crystal  symmetry  theory  result
MoRuIrO6  P3m1  DFT-HSE06  conventional cell volume (Z = 1) 85.50 Å³; volume per atom 9.500 Å³
Zr₁₂Pb₅C₈  P6₃/mmc, No. 194  DFT-PBEsol  conventional cell volume 840.5 Å³; number of formula units Z 2
Sm₃Si₂O₈Cl  Pnma, No. 62  DFT-r2SCAN  conventional cell volume (Z = 4) 793.0 Å³
cristobalite-type BPO4  I-4  DFT-PBEsol  conventional cell volume (12 atoms) 128.3 Å³
SiGeS₂Se₂  P3̄m1, No. 164  rVV10  conventional cell volume 127.9 Å³; number of atoms in the cell 6
In₄Sb₃N  P4̄3m, No. 215  PET-OMat-S (machine-learned potential)  conventional cell volume 242.5 Å³; number of atoms in the cell 8
B₄AlP₃As₂  R3m, No. 160  DFT-r2SCAN  conventional cell volume (hexagonal axes) 423.9 Å³; number of formula units Z 3
dhcp Cu  -  GFN1-xTB (tight binding)  conventional cell volume (4 atoms) 55.98 Å³